Calculated properties

antimony arsenide (P2/m) | PBEsol | unit cell volume (4 atoms): 103.3 Å³